Calculated properties

- LaFeO$_3$ in Pm$\bar{3}$m: DFT-PBEsol unit-cell volume 55.20 Å³, number of formula units Z 1, volume per atom 11.04 Å³
- CdZnS$_2$ in P$\bar{4}$m2: PET-OMat-S+D3(BJ) (machine-learned potential) volume of the conventional unit cell 88.66 Å³, number of formula units Z 1
- Mg2TeS in Cm: DFT (LDA) unit-cell volume (16 atoms) 431.2 Å³
- Cs4RbKBi2 in P-6: DFT-r2SCAN cell volume V (24 atoms) 1318 Å³, volume per atom 54.90 Å³
- NiCu$_2$Ga$_8$ in C2/m: DFT-r2SCAN unit cell volume 341.2 Å³, number of atoms in the cell 22
- MnCrF$_6$ in C2/c: r2SCAN+U cell volume V 538.9 Å³, number of atoms in the cell 32
- PdPtGe$_2$S$_4$Se$_2$ in Cm: rVV10 unit cell volume 464.4 Å³, number of atoms in the cell 20, volume per atom 23.22 Å³
- NiSi in Fm$\bar{3}$m: DFT-PBE volume of the conventional unit cell (Z = 4) 106.6 Å³, volume per atom 13.32 Å³
- HfGeO$_4$ in P$\bar{4}$2$_1$m: DFT-r2SCAN unit cell volume (Z = 2) 130.2 Å³
- LiTlCl$_3$ in Fm$\bar{3}$m: DFT-r2SCAN cell volume V 1342 Å³, number of atoms in the cell 40
- Cr in Im-3m: optPBE-vdW unit cell volume 23.10 Å³, number of atoms in the cell 2
- ZrGaSn in I4/mmm: DFT-r2SCAN cell volume V (Z = 4) 255.8 Å³
- Cu$_2$Al$_3$ in P$\bar{3}$m1: EAM (force field) cell volume V 79.78 Å³, number of atoms in the cell 5, volume per atom 15.96 Å³
- K$_2$ZrS$_2$F$_2$ in C2/m: r2SCAN+rVV10 cell volume V (14 atoms) 295.3 Å³
- W$_2$Mo$_2$SeTe$_7$ in Pm: optB88-vdW conventional cell volume (12 atoms) 318.6 Å³, volume per atom 26.55 Å³
- KAg$_2$PSe$_4$ in I$\bar{4}$2m: r2SCAN+rVV10 unit cell volume (16 atoms) 405.3 Å³, volume per atom 25.33 Å³
- IrNi$_7$Ge$_4$ in P$\bar{3}$m1: DFT-r2SCAN unit-cell volume 142.0 Å³, number of formula units Z 1, volume per atom 11.83 Å³
- RhPt3Zn4 in P4/mmm: r2SCAN+SOC unit cell volume (Z = 1) 110.7 Å³, volume per atom 13.84 Å³
- ZrWMo$_2$S$_8$ in P$\bar{6}$m2: rev-vdW-DF2 unit cell volume 225.9 Å³, number of formula units Z 1, volume per atom 18.83 Å³
- YScSb$_2$O$_8$ in I$\bar{4}$m2: DFT-HSE06 volume of the unit cell (Z = 2) 330.8 Å³, volume per atom 13.78 Å³
- Tl$_3$BS$_3$ in P2$_1$/m: r2SCAN+rVV10 cell volume V 345.7 Å³, number of formula units Z 2
- Ni2In-type MnCoGe: BEEF-vdW unit cell volume 74.75 Å³, number of atoms in the cell 6
- ZrCuZn5 in Pnma: DFT-r2SCAN conventional cell volume (Z = 4) 411.6 Å³
- CaCuP in P63/mmc: DFT-r2SCAN cell volume (Z = 2) 109.9 Å³
- TiCr2AlC2 in P63/mmc: DFT-r2SCAN unit cell volume 133.6 Å³, number of atoms in the cell 12, volume per atom 11.13 Å³
- TiV2MoSi2 in Pm: DFT-PBEsol cell volume V (Z = 1) 81.92 Å³, volume per atom 13.65 Å³
- Co$_2$FeSi in Pm$\bar{3}$m: DFT-PBEsol cell volume (Z = 4) 169.8 Å³, volume per atom 10.61 Å³
- Y$_2$GaInN$_4$ in Cmmm: DFT-r2SCAN unit cell volume 215.2 Å³, number of formula units Z 2
- HfZr$_2$CN$_2$ in P3m1: LAK unit cell volume 75.00 Å³, number of atoms in the cell 6
- In$_5$GaTe$_2$Se$_4$ in Cm: PBE+D3(BJ) cell volume V (24 atoms) 727.8 Å³
- Zn$_3$Ga$_3$Si$_2$TaO$_{14}$ in P321: DFT-r2SCAN unit-cell volume 253.7 Å³, number of formula units Z 1
- Ti2WPd3Ge3 in Amm2: DFT-PBEsol unit cell volume (18 atoms) 271.9 Å³, volume per atom 15.11 Å³